Formula  Space group  Method  Remark  Result
CuMn₂F₆  P321  DFT-r2SCAN  -  volume of the unit cell 330.5 Å³; number of formula units Z 3; volume per atom 12.24 Å³
antiperovskite Y₃TlC  -  optB88-vdW  -  unit-cell volume (5 atoms) 117.6 Å³
rutile MoO2  P42/mnm  DFT-r2SCAN  -  volume of the unit cell (Z = 2) 65.38 Å³
AuScSnSe₃  Pnma  r2SCAN+rVV10  -  volume of the conventional unit cell (Z = 4) 587.3 Å³
HfMoV₄  F-43m  WC  -  unit-cell volume 357.1 Å³; number of atoms in the cell 24
Cd₆SeTe₅  P-3m1  PET-MAD-S 1.6 (machine-learned potential)  -  cell volume V (Z = 1) 327.7 Å³
PdPtSi₂  Pmc2₁  AM05  -  conventional cell volume 116.9 Å³; number of atoms in the cell 8
CsKAsH  P3m1  DFT (LDA)  doubtful: it relaxed to a cell whose proportions differ from the given one's by over 8%  cell volume (Z = 1) 115.0 Å³; volume per atom 28.76 Å³